Q: What does r²SCAN+rVV10 give for KLiThBr6 (P-31c)?
A: The energy above the ground-state hull is 24 meV atom⁻¹, the cohesive energy is 3.89 eV atom⁻¹, the density is 4.05 g/cm3 and the ΔEf with SOC is -1.909 eV atom⁻¹.

Q: What does r²SCAN give for hexagonal Y3CrAl3Si2 (P-62m, No. 189)?
A: The EFG tensor eigenvalue Vzz for Al is -2.40 ×10²¹ V/m², the electric field gradient asymmetry η at the aluminum nucleus is 0.43, the Al quadrupolar coupling constant CQ (absolute value) is 8.52 MHz, the highest nuclear quadrupole resonance frequency of aluminum is 2.47 MHz, the EFG tensor eigenvalue Vzz for Si is -2.88 ×10²¹ V/m² and the electric field gradient asymmetry η at the silicon nucleus is 0.04.

Task: estimate the HSE06 result for orthorhombic SrMnO2Cl (Cmcm, No. 63).
Answer: calculated bandgap 4.93 eV

As measured, GaP (F-43m) has a shear modulus of 56.5 GPa, a Young's modulus of 140 GPa and a Poisson's ratio of 0.31 (single crystal).
Task: estimate the GFN1-xTB (tight binding) result for cubic gallium phosphide (GaP) (Pa-3, No. 205).
Answer: Voigt–Reuss–Hill shear modulus 39.74 GPa, Young's modulus (Voigt–Reuss–Hill average) 98.71 GPa, stiffness matrix element C11 120.0 GPa, stiffness matrix element C12 35.71 GPa, stiffness matrix element C44 38.22 GPa and isotropic Poisson ratio (VRH) 0.242

Task: estimate the optB88-vdW result for Ti2Mo2Se5Te3 (P3m1) (on the lattice of W2Mo2Se5Te3).
Answer: density of states N(E) averaged over approximately EF ± 0.4 eV 0.461 states/eV per atom

Q: What does CHGNet 0.3.0 (machine-learned potential) give for trigonal BaSnV2O8 (P-3m1, No. 164)?
A: The incompressibility is 48 GPa.

Q: What does CAM-B3LYP give for VCrCl4I2 (C2/m) (remark: not the ground state)?
A: The calculated bandgap is 4.67 eV.

Task: estimate the r²SCAN result for rhombohedral KLi6RhO6 (R-3m, No. 166).
Answer: color coordinate L* 47, a* coordinate in CIELAB color space 8, colour coordinate b* 22 and chroma in the CIE L*a*b* colour space 24

Task: estimate the r²SCAN result for a sheet of NbTe2 (P-6m2) (1 layer).
Answer: vacuum work function 5.15 eV

Q: What does HSE06 give for PtCu3 (Pm-3m) (+1% biaxial strain in the (110) plane)?
A: The density of states N(E) averaged over approximately EF ± 0.2 eV is 0.250 states/eV per atom, the elastic strain energy is 2.175 meV atom⁻¹ and the average of the two in-plane principal stresses (tension taken as positive) is 2.616 GPa.

Q: What does r²SCAN+rVV10 give for cubic Fr2RbCmCl6 (Fm-3m, No. 225)?
A: The EFG tensor eigenvalue Vzz for Fr is 0.00 ×10²¹ V/m², the EFG tensor eigenvalue Vzz for Rb is 0.00 ×10²¹ V/m², the Vzz(Cm) is 0.00 ×10²¹ V/m², the EFG tensor eigenvalue Vzz for Cl is 1.43 ×10²¹ V/m², the electric field gradient asymmetry η at the chlorine nucleus is 0.00 and the Cl quadrupolar coupling constant CQ (absolute value) is 2.83 MHz.

Q: What does r²SCAN shifted to the HSE06 gap+SOC give for tetragonal Ac2O2Te (I4/mmm, No. 139)?
A: The calculated absorption onset relative to the band gap is 0.11 eV, the direct absorption onset at α = 10 μm⁻¹ is 3.42 eV, the α at 589 nm (direct transitions only) is 0.00 per μm and the ideal solar cell efficiency η (thickness L = 0.5 μm, direct absorption) is 7.1 %.

Q: What does r²SCAN+U give for triclinic SrTi4O8 (P-1, No. 2) (remark: without LO-TO splitting)?
A: The highest optical phonon frequency at Γ is 671 cm^-1.

Q: What does PET-OMat-S (machine-learned potential) give for stannite BeCu2SnS4 (remark: without LO-TO splitting)?
A: The highest optical phonon frequency at Γ is 522 cm^-1.

Q: What does r²SCAN give for YZn6Ga6 (Immm)?
A: The interband contribution to ε2 at 3 eV is 16 and the interband contribution to ε2 at 5 eV is 3.5.

Task: estimate the r²SCAN result for orthorhombic Y3Sc5 (Pmm2, No. 25).
Answer: C44 30.2 GPa, C55 29.4 GPa and C66 30.2 GPa

Q: What does r²SCAN+rVV10 give for RbSnBrF2 (P21/m)?
A: The energy separation ΔE to the next valence band is 0.00 eV.

Task: estimate the r²SCAN result for tetragonal Ni2Rh2AsP (P4mm, No. 99).
Answer: interband contribution to ε2 at 0.5 eV 12, interband contribution to ε2 at 0.75 eV 18, interband contribution to ε2 at 1 eV 23, interband contribution to ε2 at 1.25 eV 29, interband contribution to ε2 at 1.5 eV 30 and interband contribution to ε2 at 2 eV 24

Task: estimate the Eliashberg theory (on r²SCAN's linear response, with PBEsol's spin-orbit correction) result for tetragonal HfTa2N (P4/nmm, No. 129).
Answer: Sommerfeld coefficient γ (r2SCAN, SOC-corrected where applicable) 8.59 mJ/(mol K²), anisotropic Eliashberg Tc (r2SCAN, with any spin-orbit correction) 2.7 K, electron-phonon mass enhancement parameter λ 0.596, isotropic Eliashberg Tc (r2SCAN, SOC-corrected where applicable) 2.3 K, r2SCAN pairing gap variation over the Fermi surface, with spin-orbit correction if any 63 % and clean-limit London penetration depth (r2SCAN, with any spin-orbit correction) 56 nm

Q: What does r²SCAN give for monoclinic CaEu2IrO6 (P2_1/c, No. 14)?
A: The europium site moment is 6.24 μB and the iridium site moment is -0.76 μB.

Q: What does PET-MAD-S 1.6 (machine-learned potential) give for tetragonal B3N2Sb (P-4m2, No. 115)?
A: The lowest q = 0 optical phonon frequency ν_opt (minus sign if imaginary) is -218.1 cm^-1.

Task: estimate the r²SCAN result for tetragonal Au5GeBi (P4/mmm, No. 123).
Answer: unscreened Drude plasma energy 5.49 eV, lowest bare plasma energy over all polarisations 4.86 eV, lowest volume plasmon energy Ep 10.83 eV, −Re(ε)/Im(ε) at a wavelength of 633 nm 0.42, opaque-surface solar absorptance α_sol 31 % and visible light transmittance of a 10 nm film 18 %

Q: What does r²SCAN+rVV10 with HSE06 band edges give for a film of tungsten(110) [Im-3m] on orthorhombic strontium pyrotantalate (010) (remark: this method failed a lab check: a barrier's change between two metals on one substrate)?
A: The φBn is -0.03 eV and the φBp is 4.39 eV.

Q: What does r²SCAN give for monoclinic Rb3LiPu2O6 (C2/m, No. 12)?
A: The magnetization M is 0.67 μB per atom.